Computed values

r2SCAN gives Pb8ZnB6O18 (R-3, rhombohedral) a compression modulus of 48 GPa.
r2SCAN predicts that BaZn4Ge3 (P4/mmm) has a compression modulus of 65 GPa.